DFT results

With r2SCAN+rVV10, we obtain for PaEr2Cs2S6 in C2/m a ΔE to next VB (same spin) of 2.31 eV and an E_VBM − E_VBM(opposite spin) of 2.30 eV. Calculations on NiTl2Cl3F in Immm with r2SCAN+U yield a ΔE to next VB (same spin) of 0.18 eV. Calculations on SnMnF4 in C2/c with r2SCAN+U yield a ΔE to next VB (same spin) of 0.20 eV. With r2SCAN+U, we obtain for MnHfAs2O8 in I-4m2 a ΔE to next VB (same spin) of 0.58 eV. Calculations on UTl2KCl6 in C2/m with r2SCAN+U yield a ΔE to next VB (same spin) of 0.00 eV and an E_VBM − E_VBM(opposite spin) of 2.94 eV. Calculations on MnBi2TlO6 in P1 with r2SCAN+U yield a ΔE to next VB (same spin) of 0.27 eV. Calculations on NpEr2Cs2Se6 in C2/m with r2SCAN+rVV10 yield a ΔE to next VB (same spin) of 0.01 eV. Calculations on Zn2MnNbO6 in P1 with r2SCAN+U yield a ΔE to next VB (same spin) of 0.59 eV.